First-principles data

At the r²SCAN level, Hf2Te [No. 12] shows a formation energy from the elements of -0.56 eV atom⁻¹.
According to PBEsol, Zr2TiZn [No. 123] has a second-order elastic constant C13 of 97.18 GPa, a second-order elastic constant C33 of 138.7 GPa, a second-order elastic constant C44 of 66.89 GPa, a Poisson's ratio (Hill) of 0.336, a longitudinal sound speed in the polycrystalline material of 4.970 km s⁻¹ and an isotropic aggregate V_S of 2.468 km s⁻¹.
At the r2SCAN+U level, ZnV2O(PO4)2 [Pnma] shows a calculated min. direct gap of 1.06 eV.
According to r²SCAN, chlorine in an interstitial site at the interface of a NiSi2(111) film on Si(111) with type-B orientation (1.95×10¹⁴ per cm²) (remark: another sort of site lies lower; an idealized interface; this method failed its lab check) has a ΔE_seg (bulk Si → interface) of -0.93 eV, an E(solute at interface) − E(solute in bulk NiSi2) of -3.71 eV, an E(impurity in NiSi2) − E(impurity in Si) of 2.78 eV and an electron Schottky barrier height shift, doped minus undoped of -0.53 eV.
At the PBEsol+DMFT level, TiMo3SSe7 [Pm] shows a largest long-lived d-shell local moment in the paramagnetic state of 0.253 μ_B, a largest instantaneous d-shell magnetic moment of 1.784 μ_B and a quasi-particle mass in units of the bare band mass of 1.130.
According to MS-PBEl, a Pb-on-Ag substitution (Pb_Ag) in Ag3Te [No. 221] (1 in 24) (remark: doubtful: it includes the strain energy of another functional's geometry) has a ΔE_sub of 0.63 eV.
According to PBEsol, Cu2CdGeSe4 [No. 82] (on the lattice of Cu2ZnGeSe4) has a lowest optical phonon frequency at Γ (imaginary shown as negative) of 39.73 cm^-1.
At the PET-MAD-S 1.6 (machine-learned potential) level, a (100)-oriented K2PtSb2 surface [No. 63] (13.8 Å film) shows a specific surface energy of 0.25 J/m².